Computed values

At the r2SCAN with spin–orbit coupling level, Fe8Co2Rh in C2/m shows a spin magnetisation of 2.37 T.
At the r2SCAN with spin–orbit coupling level, Hf2CrPd in P4/mmm shows a spin magnetisation of 0.18 T.
According to r2SCAN with spin–orbit coupling, YCo2P2 in P4/nmm has a spin magnetisation of 0.12 T.
At the r2SCAN with spin–orbit coupling level, CaAcMo2O8 in I-4 shows a spin magnetisation of 0.07 T.
At the r2SCAN with spin–orbit coupling level, LaFe3Al9 in C2/m shows a spin magnetisation of 0.29 T.
At the r2SCAN with spin–orbit coupling level, Cr2S2BrCl in Pmm2 shows a spin magnetisation of 0.55 T.
At the r2SCAN with spin–orbit coupling level, Ta2Ni3Ge in P6_3/mmc shows a spin magnetisation of 0.44 T.
According to r2SCAN with spin–orbit coupling, Rb2CuCl4·2H2O in P4_2/mnm has a spin magnetisation of 0.05 T.
At the r2SCAN with spin–orbit coupling level, FeCoIrGa in F-43m shows a spin magnetisation of 1.14 T.
At the r2SCAN with spin–orbit coupling level, Ti4VGa3 in I4/mcm shows a spin magnetisation of 0.22 T.
According to r2SCAN with spin–orbit coupling, LiMn3Se2S4 in P-3m1 has a spin magnetisation of 0.65 T.
At the r2SCAN with spin–orbit coupling level, Co3Ni4Pt4 in Immm shows a spin magnetisation of 0.92 T.
According to r2SCAN with spin–orbit coupling, V15Mn in Cmmm has a spin magnetisation of 0.05 T.
According to r2SCAN with spin–orbit coupling, MnFeGa in I4mm has a spin magnetisation of 1.73 T.
At the r2SCAN with spin–orbit coupling level, MnRh6Ga5 in Cmmm shows a spin magnetisation of 0.34 T.
According to r2SCAN with spin–orbit coupling, FeNi9Pt2 in P4/mmm has a spin magnetisation of 0.90 T.
At the r2SCAN with spin–orbit coupling level, Fe4CoRhSi2 in P-4m2 shows a spin magnetisation of 1.33 T.
According to r2SCAN with spin–orbit coupling, Co2Rh3Pd in Cmcm has a spin magnetisation of 1.03 T.
At the r2SCAN with spin–orbit coupling level, LuCrO4 in I4_122 shows a spin magnetisation of 0.15 T.
According to r2SCAN with spin–orbit coupling, NbVO4 in I4_1/a has a spin magnetisation of 0.38 T.
According to r2SCAN with spin–orbit coupling, Ni5PtAl2 in Pbam has a spin magnetisation of 0.22 T.
At the r2SCAN with spin–orbit coupling level, NiCoVS4 in Imma shows a spin magnetisation of 0.15 T.
According to r2SCAN with spin–orbit coupling, Y3Co4Ga2 in C2/m has a spin magnetisation of 0.38 T.
According to r2SCAN with spin–orbit coupling, MnTa2Se6 in C2/m has a spin magnetisation of 0.22 T.
At the r2SCAN with spin–orbit coupling level, Ni3Cu in I4/mmm shows a spin magnetisation of 0.48 T.
According to r2SCAN with spin–orbit coupling, VFePd6 in P4/mmm has a spin magnetisation of 0.60 T.
According to r2SCAN with spin–orbit coupling, V2Ni3Rh4 in C2/m has a spin magnetisation of 0.14 T.
At the r2SCAN with spin–orbit coupling level, Co3RhPt12 in P4/mmm shows a spin magnetisation of 0.56 T.
According to r2SCAN with spin–orbit coupling, Ni2PtAl in P4/mmm has a spin magnetisation of 0.21 T.
According to r2SCAN with spin–orbit coupling, Ni3CrSe2S2 in Cmm2 has a spin magnetisation of 0.14 T.
According to r2SCAN with spin–orbit coupling, Co4Ni7Cu in P-3m1 has a spin magnetisation of 1.11 T.
According to r2SCAN with spin–orbit coupling, MnIrS3 in R-3 has a spin magnetisation of 0.54 T.